First-principles data

r2SCAN+U predicts that triplite-type Co2PO4F has an E_above_hull of 0.0 meV/atom and a density ρ of 4.32 g/cc. DFT (r2SCAN) gives Al3MgLa5 [P6_3/mcm] a spectral reflectance R(λ) at 450 nm of 63 %, a spectral reflectance R(λ) at 550 nm of 62 %, a spectral reflectance R(λ) at 633 nm of 61 % and a spectral reflectance R(λ) at 650 nm of 61 %. DFT (r2SCAN) gives Ga2Ir3Hf [P4/mmm] a maximum ρλ over the transport axes of 15.8 ×10⁻¹⁶ Ω m². hybrid DFT (HSE06) gives Al5BeMg9Cu5Te20 [I-4] a calculated band gap with SOC of 2.40 eV. DFT (r2SCAN) gives Mg2Y Laves phase an Y-projected mean phonon frequency of 92 cm⁻¹ and a Mg-projected mean phonon frequency of 195 cm⁻¹. DFT (r2SCAN) gives Pt6La2P3 [I4_1/amd] a N(E_F) with SOC of 0.48 per eV per atom and a cohesive energy per atom with spin-orbit coupling (SOC) of 5.51 eV atom⁻¹. DFT (r2SCAN) predicts that Zn6Au3Ca2 [P-62m] has a spectral reflectance R(λ) at 450 nm of 73 %, a spectral reflectance R(λ) at 550 nm of 75 %, a spectral reflectance R(λ) at 633 nm of 76 % and a spectral reflectance R(λ) at 650 nm of 76 %. hybrid DFT (HSE06) predicts that In7Br9 [Pa-3] has a calculated lowest direct bandgap of 2.03 eV and a calculated band gap with SOC of 2.01 eV. DFT (r2SCAN) gives HfY3P4 [Cmmm] an interband ε_2 at 3 eV of 11 and an interband ε_2 at 5 eV of 9.4. hybrid DFT (HSE06) gives SiBiP [Pc] a calculated band gap with SOC of 0.00 eV. SevenNet-0 (machine-learned potential) predicts that NbBi2KO6 [C2/m] (remark: without LO-TO splitting) has a maximum zone-center phonon frequency (no LO-TO splitting) of 786 cm⁻¹. DFT (r2SCAN) gives SnY2 [P-62m] a magnetic moment of 0.66 μB/atom.